Calculated properties

Fe3Co2Pt (P-3m1), (10-10) surface, 3.5 Å film by hybrid DFT (HSE06) (remark: doubtful) => net magnetic moment μ 2.40 μ_B/atom
NH6PO4 (I-42d) by r²SCAN+rVV10 => net magnetic moment μ 0.00 μ_B/atom
CuNi (Pmma, No. 51), in the unit cell of PtCu by mBEEF => net magnetic moment μ 0.34 μ_B/atom
CoFe6 (R-3m, No. 166) by DFT (r2SCAN) => net magnetic moment μ 2.50 μ_B/atom